Within DFT-r2SCAN, TaNb₂Mn (P4/mmm) is found to have an ε_2^inter(0.5 eV) of 92, an ε_2^inter(0.75 eV) of 63, an ε_2^inter(1 eV) of 50, an ε_2^inter(1.25 eV) of 43, an ε_2^inter(1.5 eV) of 35 and an ε_2^inter(2 eV) of 21.
Holes in Cd3BeTe4 (I-42m) was studied in HSE06 + spin-orbit coupling, where its (S²σ/τ)_max at room temperature equals 5.9 ×10¹⁰ W/(m K² s), its (S²σ/τ)_max at T = 600 K equals 17 ×10¹⁰ W/(m K² s) and its (S²σ/τ)_max at T = 900 K equals 30 ×10¹⁰ W/(m K² s).
Within DFT-r2SCAN, LaZn₆Ga₂ (P4/mmm) is found to have a L* of 85, a CIELAB a* of 2, a b* of 0.00 and a chroma C* of 2.
Within PBEsol+D3(BJ), Rb2ICl (Amm2) (remark: doubtful: it includes the strain energy of another functional's geometry) is found to have a formation energy per atom of -1.91 eV per atom.